First-principles data

| Formula | Space group | Case | Method | Remark | Result |
|---|---|---|---|---|---|
| NiPtSi2 | P21/m | - | Eliashberg theory (on r²SCAN's linear response, with PBEsol's spin-orbit correction) | - | λ⟨ω²⟩ (r2SCAN, with any SOC correction) 273 meV²; logarithmically averaged phonon energy ħω_log 19.1 meV |
| KNaMg2Si4O10F2 | C2/m | - | HSE06 | - | computed smallest direct band-gap energy Eg,dir 7.28 eV |
| β-platinic oxide | Pnnm | substitutional S impurity at the O site (S(O)) | HSE06 | - | (+/0) thermodynamic transition level above the valence band edge 0.35 eV; donor ionization energy (+/0) 1.69 eV |
| Ba4CaHg2Si2 | I4/mcm | - | HSE06 | - | computed energy band gap 0.00 eV |
| Mn5Al8 | I-43m | - | r²SCAN | - | net spin moment 0.00 μB/atom |
| Pb5MgSe3Te3 | P3m1 | - | r²SCAN | - | volume per atom 30.6 Å³/atom |
| Zr2InC MAX phase | P63/mmc | valence-band holes | HSE06 with spin–orbit coupling | - | thermopower at 900 K for a doping level of 1e+18 cm⁻³ 7 uV/K; thermopower at 900 K for a doping level of 1e+19 cm⁻³ 7 uV/K; thermopower at 900 K for a doping level of 1e+20 cm⁻³ 7 uV/K; thermopower at 900 K for a doping level of 1e+21 cm⁻³ 10 uV/K |
| diantimony trisulfide | P21/m | - | rVV10 | - | mh* (harmonic average over directions) 0.578 m_0 |
| Sc2WO6 | P42/mnm | Cl on O's site, site 4f at 0.29 0.29 0, in the growth that favours it most | r²SCAN with HSE06 band edges | further charges may be stable | ΔEf(q = 0) with the Fermi energy at the VBM 2.39 eV |
| HfTi3Pd2 | P4mm | - | r²SCAN | metallic, and in good metals electrons carry most of the heat | electronic thermal conductivity from the Wiedemann–Franz law at 300 K 34 W/m·K; K/μ 2.57; speed of longitudinal sound waves 5.07 km/s; S-wave velocity VS 2.57 km/s; average sound speed v_avg 2.88 km/s; characteristic Debye temperature Θ 334 K; amorphous limit of the lattice thermal conductivity 0.87 W/m·K |
| LiBaYCd3Sb4 | P21/m | temperature: 600, bands: hse06 | Boltzmann transport at a constant relaxation time (r²SCAN's bands fitted to HSE06's, with spin-orbit coupling) | - | Seebeck coefficient α (no doping, 600 K) 9 uV/K |
| Eu5In2Sb6 | Pbam | - | r²SCAN+U | - | ΘCW -14 K |
| cubic BaF2(111) on top of triclinic HfZrO4(001) [baddeleyite (001)] | - | - | r²SCAN+rVV10 | - | ideal work of separation 1.27 J/m^2; minimum atom–atom distance between film and substrate 2.15 angstrom; potential step due to the interface dipole -2.38 eV |
| Cu2VS4 | P-42m | +1.6% biaxial strain in the (001) plane | rVV10 | - | lowest optical phonon frequency at Γ (imaginary shown as negative) 76.26 cm^-1 |
| Ba4Ir3TaO12 | R-3m | temperature: 300 K | r²SCAN | - | a-axis lattice thermal conductivity of a single 100 nm grain 3.2 W/m·K; single-grain lattice thermal conductivity κl (b axis, 100 nm grain) 3.2 W/m·K; c-axis κph within one 100 nm crystallite 4.2 W/m·K |
| BaLa2F8 | C2/m | - | r²SCAN | - | r2SCAN-calculated gap in the absence of spin-orbit effects 7.10 eV |
| MnOF | C2/m | - | r²SCAN+U | - | G 56.9 GPa; Young's modulus 148 GPa; Poisson coefficient 0.30; theoretical density 4.46 g/cc; bulk modulus (K) 110 GPa; universal anisotropy 3.9 |
| HgIn2UI6 | P1 | - | r²SCAN+U | - | ⟨V_Bader⟩(Hg) 38.9 Å³; ⟨V_Bader⟩(In) 32.4 Å³; ⟨V_Bader⟩(U) 22.0 Å³; ⟨V_Bader⟩(I) 51.6 Å³ |
| alpha-titanium nitride iodide | - | substitutional O impurity at the N site (O(N)), in equilibrium with the competing phases the host would decompose into | r²SCAN+rVV10 with HSE06 band edges | further charges may be stable | energy of defect formation with the Fermi level at the gap centre -0.19 eV |
| Mg3Ag4In2Ga2 | P-3m1 | - | r²SCAN | - | bare conduction-electron plasma energy Ep 6.70 eV; lowest of the three principal unscreened plasma energies 6.63 eV; lowest bulk plasmon energy 10.70 eV; −ε1/ε2 at 633 nm 0.85; percentage of solar radiation absorbed by an opaque slab 22 %; luminous transmittance of a 10 nm thick film 23 % |
| NaZn2GaO4 | I-42m | - | WC | - | me* 0.23 m_0 |
| CsGdSe4 | P4/nbm | - | HSE06 | - | computed smallest direct band-gap energy Eg,dir 2.02 eV |
| TaRuSb | F-43m | electrons | HSE06 with spin–orbit coupling | - | largest ratio of power factor to scattering time at 300 K with a thermopower of at least 100 μV/K in magnitude 7.2 ×10¹⁰ W/(m K² s); largest ratio of power factor to scattering time at 600 K with a thermopower of at least 100 μV/K in magnitude 23 ×10¹⁰ W/(m K² s) |
| Rb3PtO4 | I4/mmm | neutral O vacancy, 32-atom cell | EV93 | - | density of states N(E) averaged over approximately EF ± 0.4 eV 0.773 states/eV per atom |